DFT results

monoclinic Fe1 Li1 O6 Sn2 (C2/c), Cd_Fe defect, 1 in 4
functional: DSH
remark: not the ground state
theoretical largest gap near EF: 2.718 eV
theoretical E_gap (HOMO-LUMO): 1.091 eV
total magnetic moment per cell: 16 μ_B
largest atomic spin magnetic moment: 4.357 μ_B

monoclinic Nb2 O5 (C2/m), Pt_Nb defect, 1 in 8
functional: GW (G0W0 from r2SCAN)
theoretical largest gap near EF: 2.400 eV
theoretical E_gap (HOMO-LUMO): 2.400 eV
measured: undoped Nb2 O5 (amorphous): band gap 3.4 eV

monoclinic Cu2 Hg1 S3 Se1 Sn1 (Cm)
functional: DFT-HSE06
theoretical largest gap near EF: 0.724 eV
theoretical E_gap (HOMO-LUMO): 0.724 eV

orthorhombic Ba1 Ni1 O2 (Cmcm), Ir_Ni defect, 12.5% Ir
functional: HSEsol
remark: doubtful: a hybrid seldom loses a moment, so this one has probably kept a false state from its start
theoretical largest gap near EF: 1.334 eV
theoretical E_gap (HOMO-LUMO): 0.000 eV
total magnetic moment per cell: 0.000 μ_B
largest atomic spin magnetic moment: 0.000 μ_B

rhombohedral Se1 Te1 Tl1 Y1 (R3m)
functional: DFT-HSE06
theoretical largest gap near EF: 1.458 eV
theoretical E_gap (HOMO-LUMO): 1.458 eV

Ca4PdN2 (Cmcm), Sr substituting for Ca (4-fold site), 1 in 16
functional: DFT-HSE06
theoretical largest gap near EF: 0.821 eV
theoretical E_gap (HOMO-LUMO): 0.821 eV

orthorhombic Ag1 K1 P1 Rb1 (Amm2), Cs_Rb defect, 1 in 8
functional: DFT-PBEsol
theoretical largest gap near EF: 1.038 eV
theoretical E_gap (HOMO-LUMO): 1.038 eV

trigonal Hg1 Mg2 Te6 Zn3 (P3m1), As_Te defect (site 1 of 6), 1 in 18
functional: DFT-HSE06
theoretical largest gap near EF: 1.567 eV
theoretical E_gap (HOMO-LUMO): 0.000 eV

Sc3PdAg3O8 (C2/m), neutral O vacancy (next to 1 Ag, 1 Pd and 2 Sc), 30-atom cell
functional: DFT-HSE06
theoretical largest gap near EF: 1.932 eV
theoretical E_gap (HOMO-LUMO): 1.932 eV

monoclinic Mg1 Pb3 S4 (C2/m), As_S defect (site 4 of 5), 1 in 24
functional: DFT-HSE06
theoretical largest gap near EF: 0.359 eV
theoretical E_gap (HOMO-LUMO): 0.000 eV

monoclinic Br4 Hg1 Pb2 (C2/m), neutral Br_Hg defect, 35-atom cell
functional: DFT-PBEsol
theoretical largest gap near EF: 1.740 eV
theoretical E_gap (HOMO-LUMO): 0.000 eV

trigonal Cd2 Mg1 S2 Te1 (P3m1), neutral V_Te defect, 24-atom cell
functional: mBJ
theoretical largest gap near EF: 1.503 eV
theoretical E_gap (HOMO-LUMO): 1.503 eV

tetragonal ordered In0.25Al0.75Sb (I-42m), As_Sb defect, 25% As
functional: DFT-HSE06
theoretical largest gap near EF: 1.470 eV
theoretical E_gap (HOMO-LUMO): 1.470 eV

double perovskite Cs2NaLaCl6, K_Na defect, 1 in 4
functional: DFT (LDA)
theoretical largest gap near EF: 5.050 eV
theoretical E_gap (HOMO-LUMO): 5.050 eV

tetragonal Gd1 O4 V1 (I4_1/amd), Si_V defect, 1 in 6
functional: DFT-HSE06
theoretical largest gap near EF: 3.432 eV
theoretical E_gap (HOMO-LUMO): 0.960 eV
total magnetic moment per cell: 41 μ_B
largest atomic spin magnetic moment: 6.942 μ_B

ilmenite CdSnO3
functional: DFT-HSE06
theoretical largest gap near EF: 2.795 eV
theoretical E_gap (HOMO-LUMO): 2.795 eV
measured: band gap 3.07 eV (ilmenite)